Simulation summary

According to r²SCAN+rVV10 with HSE06 band edges, a La substitutional on Ca in Bi2Ca2Se5 (P-3m1) (under the most favorable growth conditions for the defect) has a formation energy with Fermi level at valence band top (charge +1) of -0.48 eV and a formation energy with Fermi level at valence band top (charge 0) of 0.95 eV.
At the r²SCAN+rVV10 with HSE06 band edges level, a Nd substitutional on Hg in SnHg2Rb2Te4 (C2/m) (under the most favorable growth conditions for the defect) shows a formation energy with Fermi level at valence band top (charge +1) of 0.36 eV and a formation energy with Fermi level at valence band top (charge 0) of 1.11 eV.
At the r²SCAN+rVV10 with HSE06 band edges level, a Tb substitutional on Ag in HfAgCsTe3 (P21/m) (under the most favorable growth conditions for the defect) (remark: further charges may be stable) shows a formation energy with Fermi level at valence band top (charge +2) of 1.17 eV and a formation energy with Fermi level at valence band top (charge +1) of 1.54 eV.
According to r²SCAN+rVV10 with HSE06 band edges, a Li substitutional on Zn in Zn2CdTe3 (Cc) (at (0.0, 0.25, 0.5) on Wyckoff site 4a, growth optimized to form this defect) has a formation energy with Fermi level at valence band top (charge 0) of 0.90 eV and a formation energy with Fermi level at valence band top (charge -1) of 0.95 eV.
At the r²SCAN with HSE06 band edges level, a H interstitial in SmRbO2 (R-3m) (under the most favorable growth conditions for the defect) shows a formation energy with Fermi level at valence band top (charge +1) of -1.57 eV and a formation energy with Fermi level at valence band top (charge -1) of 5.49 eV.
According to r²SCAN with HSE06 band edges, a H interstitial in BaWO4 (barium tungstate) (P21/c) (under the most favorable growth conditions for the defect) has a formation energy with Fermi level at valence band top (charge +1) of -2.28 eV, a formation energy with Fermi level at valence band top (charge 0) of 1.47 eV and a formation energy with Fermi level at valence band top (charge -1) of 5.98 eV.
At the r²SCAN with HSE06 band edges level, a Ge monovacancy in CdCu2GeSe2S2 (Fmm2) (under the most favorable growth conditions for the defect) shows a formation energy with Fermi level at valence band top (charge +2) of 2.68 eV, a formation energy with Fermi level at valence band top (charge +1) of 3.12 eV, a formation energy with Fermi level at valence band top (charge -2) of 5.21 eV, a formation energy with Fermi level at valence band top (charge -3) of 6.06 eV and a formation energy with Fermi level at valence band top (charge -4) of 7.97 eV.
According to r²SCAN with HSE06 band edges, a F substitutional on Se in Ag3PSe4 (Pmn21) (4b (0.23 0.64 0.5), allowed μ_i giving the lowest defect E_form) has a formation energy with Fermi level at valence band top (charge +1) of 0.45 eV and a formation energy with Fermi level at valence band top (charge -1) of 3.00 eV.
At the r²SCAN with HSE06 band edges level, the Ta self-interstitial in Ca2Ta2O7 (calcium pyrotantalate) (C2/m) (under the most favorable growth conditions for the defect) shows a formation energy with Fermi level at valence band top (charge +3) of -7.08 eV, a formation energy with Fermi level at valence band top (charge +2) of -3.68 eV, a formation energy with Fermi level at valence band top (charge +1) of 0.27 eV and a formation energy with Fermi level at valence band top (charge 0) of 4.53 eV.
At the r²SCAN with HSE06 band edges level, S on O's site in hexagonal Li2O2 (P63/mmc) (in equilibrium with the phases into which the crystal would decompose) (remark: further charges may be stable) shows a formation energy with Fermi level at valence band top (charge +2) of 7.55 eV, a formation energy with Fermi level at valence band top (charge +1) of 7.75 eV and a formation energy with Fermi level at valence band top (charge 0) of 9.02 eV.
At the r²SCAN with HSE06 band edges level, a Ge monovacancy in MgAg2GeS4 (I-4) (under the most favorable growth conditions for the defect) shows a formation energy with Fermi level at valence band top (charge -4) of 10.87 eV.
At the r²SCAN with HSE06 band edges level, a F substitutional on O in Zr3Ca2O8 (C2/m) (Wyckoff position 4i (0.4, 0, 0.57), at the chemical potential limit that most favours the defect) (remark: further charges may be stable) shows a formation energy with Fermi level at valence band top (charge +1) of -3.85 eV and a formation energy with Fermi level at valence band top (charge 0) of 0.84 eV.
At the r²SCAN with HSE06 band edges level, Pt on the Ta site in Pt3Ta2Se8 (Pbam) (under the most favorable growth conditions for the defect) shows a formation energy with Fermi level at valence band top (charge -3) of 6.06 eV.
According to r²SCAN with HSE06 band edges, the Zr self-interstitial in ZrPO4F (C2/c) (under the most favorable growth conditions for the defect) (remark: further charges may be stable) has a formation energy with Fermi level at valence band top (charge +4) of -9.38 eV, a formation energy with Fermi level at valence band top (charge +3) of -6.28 eV, a formation energy with Fermi level at valence band top (charge +2) of -2.82 eV, a formation energy with Fermi level at valence band top (charge +1) of 1.90 eV and a formation energy with Fermi level at valence band top (charge 0) of 7.49 eV.
According to r²SCAN+rVV10 with HSE06 band edges, a Br substitutional on Se in beta-germanium diselenide (P21/c) (at (0.23, 0.12, 0.9), Wyckoff 4e, for the growth condition that minimizes the defect's E_f) has a formation energy with Fermi level at valence band top (charge +1) of -0.11 eV, a formation energy with Fermi level at valence band top (charge 0) of 1.18 eV and a formation energy with Fermi level at valence band top (charge -1) of 2.56 eV.
At the r²SCAN+rVV10 with HSE06 band edges level, Te on Zn's site in Zn3BeTe4 (I-42m) (site 2a at 0 0 0, in the growth that favours it most) shows a formation energy with Fermi level at valence band top (charge +2) of 1.20 eV, a formation energy with Fermi level at valence band top (charge +1) of 1.28 eV, a formation energy with Fermi level at valence band top (charge 0) of 1.83 eV, a formation energy with Fermi level at valence band top (charge -1) of 3.27 eV and a formation energy with Fermi level at valence band top (charge -2) of 4.85 eV.
According to r²SCAN with HSE06 band edges, N on O's site in LiAlSi2O6 (C2/c) (site 8f at 0.11 0.42 0.14, in the growth that favours it most) (remark: further charges may be stable) has a formation energy with Fermi level at valence band top (charge 0) of 2.63 eV and a formation energy with Fermi level at valence band top (charge -1) of 5.46 eV.
At the r²SCAN with HSE06 band edges level, Sc vacancy in Y3ScO6 (Ia-3) (in the growth that favours it most) shows a formation energy with Fermi level at valence band top (charge +1) of 5.30 eV, a formation energy with Fermi level at valence band top (charge 0) of 6.30 eV, a formation energy with Fermi level at valence band top (charge -2) of 8.57 eV and a formation energy with Fermi level at valence band top (charge -3) of 10.31 eV.
According to r²SCAN with HSE06 band edges, Pm on Sr's site in Sr6ZrO8 (Fm-3m) (in the growth that favours it most) (remark: further charges may be stable) has a formation energy with Fermi level at valence band top (charge +1) of -4.06 eV and a formation energy with Fermi level at valence band top (charge -1) of 6.19 eV.
At the r²SCAN with HSE06 band edges level, an O monovacancy in La2SiO4Se (Pbcm) (at (0.23, 0.58, 0.03), Wyckoff 8e, for the growth condition that minimizes the defect's E_f) shows a formation energy with Fermi level at valence band top (charge +2) of -0.58 eV, a formation energy with Fermi level at valence band top (charge +1) of 0.54 eV, a formation energy with Fermi level at valence band top (charge 0) of 1.06 eV, a formation energy with Fermi level at valence band top (charge -1) of 4.17 eV and a formation energy with Fermi level at valence band top (charge -2) of 7.43 eV.
According to r²SCAN+rVV10 with HSE06 band edges, a Cl substitutional on S in tungstenite (tungsten disulfide) (P63/mmc) (under the most favorable growth conditions for the defect) has a formation energy with Fermi level at valence band top (charge +1) of 0.47 eV, a formation energy with Fermi level at valence band top (charge 0) of 1.59 eV and a formation energy with Fermi level at valence band top (charge -1) of 3.11 eV.
At the r²SCAN with HSE06 band edges level, a H interstitial in VZn2N3 (Cmc21) (under the most favorable growth conditions for the defect) shows a formation energy with Fermi level at valence band top (charge +1) of -0.49 eV, a formation energy with Fermi level at valence band top (charge 0) of 1.82 eV and a formation energy with Fermi level at valence band top (charge -1) of 4.66 eV.
According to r²SCAN with HSE06 band edges, a Mg monovacancy in MgGeP2 (magnesium germanium phosphide) (I-42d) (under the most favorable growth conditions for the defect) has a formation energy with Fermi level at valence band top (charge +4) of 1.70 eV, a formation energy with Fermi level at valence band top (charge +3) of 1.71 eV, a formation energy with Fermi level at valence band top (charge +2) of 1.77 eV, a formation energy with Fermi level at valence band top (charge -1) of 3.53 eV and a formation energy with Fermi level at valence band top (charge -2) of 4.50 eV.
At the r²SCAN+rVV10 with HSE06 band edges level, Sn on In's site in In2Te2Se (Cc) (site 4a at 0.05 0.26 0.51, in the growth that favours it most) shows a formation energy with Fermi level at valence band top (charge +1) of -0.32 eV and a formation energy with Fermi level at valence band top (charge -1) of 2.12 eV.